Calculated properties

Na$_2$Te$_2$O$_5$ [No. 15], sodium-on-tellurium antisite, site 8f at 0.06 0.5 0.18 by r2SCAN with HSE06 band edges (remark: further charges may be stable) → (+1/−1) level relative to the valence band maximum 1.32 eV, (+1/−1) level's depth below the conduction band minimum 2.77 eV, (−2/−3) level relative to the valence band maximum 3.01 eV, (−2/−3) level's depth below the conduction band minimum 1.08 eV
Th3P4-type Th$_3$As$_4$, at 300 K by r2SCAN+rVV10 → cubic force at classical thermal amplitudes (% of harmonic) 14, Γ$_{4ph}$ as a percentage of Γ$_{total}$ for heat-carrying phonons 4, percentage of lattice thermal conductivity from wave-like tunnelling 4
Zr$_4$RuCu [No. 65] by PBEsol → softest optical mode frequency at q = 0 (negative if unstable) 94.64 cm-1
Ba$_2$LaBiO$_6$ [No. 201] by r²SCAN → theoretical E$_{gap}$ 2.80 eV [measured: Ba2LaBiO6 (monoclinic double perovskite, C2/m): optical gap = 1.77 eV (powder, diffuse reflectance)]
WMo [Cm] by r²SCAN → volume per atom 15.8 Å^3/atom
MgHgTe2 [C2/m] by PBEsol → softest optical mode frequency at q = 0 (negative if unstable) -34.33 cm-1
AlGa2NAs2 [Imm2] by r²SCAN → softest optical mode frequency at q = 0 (negative if unstable) 73.15 cm-1
GdTi$_{0.875}$Ga$_{0.125}$O$_3$ [No. 62], substitutionally disordered alloy by r2SCAN+U → volume per atom 11.8 Å^3/atom
CoGeOS [P21/m] by GW (G0W0@r2SCAN) → quasiparticle residue at the top of the valence band 0.57, renormalisation factor Z at the conduction-band minimum 0.61
Ta3Nb2Ir [Cmmm] by r²SCAN → Ta 5d partial density of states at the Fermi level per eV per Ta atom 0.38, Nb 4d partial density of states at the Fermi level per eV per Nb atom 0.46, Ir 5d partial density of states at the Fermi level per eV per Ir atom 0.24
Y$_4$RhZn$_3$ [No. 123] by r²SCAN → plasma frequency 4.19 eV, root-mean-square Fermi velocity 4.62 ×10⁵ m/s, ρ$_0$ × λ 13.6 ×10⁻¹⁶ Ω m², smallest principal plasma frequency 3.36 eV, largest principal plasma frequency 4.55 eV, resistivity × MFP along the best axis 11.9 ×10⁻¹⁶ Ω m²
AlPSe$_4$ [No. 15] by r2SCAN+rVV10 → C$_{11}$ 23.0 GPa, C$_{12}$ 5.3 GPa, C$_{13}$ 4.5 GPa, C$_{22}$ 88.0 GPa, C$_{23}$ 1.6 GPa, C$_{33}$ 19.9 GPa
SrFeP$_2$O$_7$ [No. 14], (100)-oriented surface, top layer SrO, then PO, from the bulk band edges by HSE06 → CBM depth below vacuum 0.17 eV
Y$_2$MgPt$_2$ [No. 71] by r²SCAN → Fermi-level DOS including spin-orbit effects 0.63 per eV per atom, atomisation energy per atom including spin-orbit effects 5.11 eV per atom
NiSi(BO3)2 [R-3] by r2SCAN+U → theoretical direct-gap volume deformation potential a$_V$ -5.10 eV, d ln M/d ln V -0.03, bulk modulus −V(∂P/∂V) 197 GPa
Nb3Pb on diamond(111) by r²SCAN → interfacial energy per unit area (γ$_{int}$) 3.25 J/m2